Calculated properties

compound; space group; method; remark; result
Sr2Rh2GeSi; P4mm; optB86b-vdW; doubtful: it relaxed to a cell whose proportions differ from the given one's by over 8%; "unit cell volume 141.5 Å³; number of formula units Z 1"
Bi4Te5S; P-6m2; HSE06+D3; -; "unit cell volume 312.4 Å³; number of formula units Z 1; volume per atom 31.24 Å³"